Calculated properties

formula	space group	method	remark	result
wurtzite boron phosphide	P6_3mc, no. 186	MS2	-	unit cell volume (4 atoms) 46.37 Å³
Sr2Pt	Pnnm, no. 58	PBE	-	cell volume V (Z = 2) 228.7 Å³
BaSrCu4Si2	P-6m2	r²SCAN	-	conventional cell volume 163.1 Å³; number of atoms in the cell 8
Zr2Ge3	Immm	r²SCAN	-	cell volume 371.4 Å³; number of formula units Z 4
Ca3NbO4	P2/c, no. 13	PBEsol	-	unit cell volume (Z = 2) 197.8 Å³; volume per atom 12.36 Å³
Pb3SiGe4	P-43m	LDA	-	conventional cell volume (Z = 1) 227.2 Å³
MgYAlPb2	P3m1, no. 156	r²SCAN	-	unit cell volume (5 atoms) 136.1 Å³
La4C2IBr4	Immm, no. 71	r²SCAN+rVV10	-	cell volume V (22 atoms) 625.5 Å³
As4SeS2	R-3m, no. 166	r²SCAN+D4	-	unit cell volume (hexagonal axes, 21 atoms) 462.8 Å³; volume per atom 22.04 Å³
anti-ThCr2Si2-type Er2BiO2	I4/mmm, no. 139	PBEsol	-	cell volume V 199.3 Å³; number of atoms in the cell 10
VCd3	Pm-3m	r²SCAN	not the ground state	volume of the unit cell (Z = 1) 78.99 Å³
IrPdO2	R-3m, no. 166	r²SCAN	doubtful: two programs disagree under PBEsol	conventional cell volume (hexagonal axes, Z = 3) 151.1 Å³
chalcopyrite silver gallium telluride	-	Hartree-Fock+SOC	-	unit-cell volume (16 atoms) 553.5 Å³
W6PtRh	P4/mmm, no. 123	PET-OMat-S (machine-learned potential)	-	volume of the unit cell (Z = 1) 126.1 Å³; volume per atom 15.76 Å³
gallium trifluoride (GaF3)	I4/mcm, no. 140	r²SCAN+U	-	unit-cell volume (Z = 4) 203.7 Å³; volume per atom 12.73 Å³
indium disilicate (In2Si2O7)	Fd-3m, no. 227	HSE06	-	unit cell volume 833.6 Å³; number of atoms in the cell 88
Zr3Se	Cmcm, no. 63	HSE06	-	unit-cell volume 329.4 Å³; number of atoms in the cell 16
ScPd9Ag2	P4/mmm, no. 123	r²SCAN	-	cell volume 186.4 Å³; number of atoms in the cell 12
BaCaCdP2	Cmc2_1, no. 36	HSE06	-	volume of the unit cell 532.0 Å³; number of atoms in the cell 20
YLuIn2Al4	P4/mmm, no. 123	HSE06	-	unit cell volume (Z = 1) 163.9 Å³
HgF2	Fm-3m	LAK	-	cell volume 176.2 Å³; number of formula units Z 4
Pb2HfO6	Pbcn, no. 60	r²SCAN+rVV10	-	unit cell volume 470.2 Å³; number of atoms in the cell 36
Rh2Ir	P6_3/mmc, no. 194	r²SCAN	-	cell volume V 83.40 Å³; number of atoms in the cell 6
ordered TlHf0.5Zr0.5S2Cl	Pm, no. 6	PET-OMat-S (machine-learned potential)	-	unit cell volume 274.9 Å³; number of atoms in the cell 10; volume per atom 27.49 Å³
HfPd6Au	P4/mmm, no. 123	r²SCAN	-	volume of the conventional unit cell 125.5 Å³; number of formula units Z 1
silicon diselenide (SiSe2)	P3_121, no. 152	PET-OMat-S+D3(BJ) (machine-learned potential)	-	cell volume (9 atoms) 220.5 Å³
Nb2VCN2	Cm, no. 8	PBEsol	-	unit cell volume (Z = 2) 121.6 Å³
IrRh2Te3S6	C2/m	PET-OMAD-S (machine-learned potential)	-	cell volume (Z = 2) 499.4 Å³
Ca3Al2Si3O12	Ia-3d	B3LYP	-	volume of the conventional unit cell 1696 Å³; number of atoms in the cell 160
Mg6AgZn	I4/mmm	BLYP	-	unit cell volume (Z = 2) 342.8 Å³
SrMgAg2	Fm-3m, no. 225	PBE	-	cell volume V 398.9 Å³; number of formula units Z 4
rock-salt SrO	Fm-3m	r²SCAN	-	unit-cell volume 138.1 Å³; number of formula units Z 4; volume per atom 17.27 Å³